{"compound": "monoclinic TiO2", "space_group": "C2/m", "method": "r²SCAN", "magnetic moment [μB/formula unit]": 0.00}
{"compound": "tetragonal CdZnSnF6", "space_group": "P-421m", "method": "r²SCAN", "total magnetic moment [μB/formula unit]": 0.00}